| formula | space group | theory | workfunction [eV] |
|---|---|---|---|
| Y4TiN4 (10-17) surface | No. 166 | r²SCAN | 2.7 |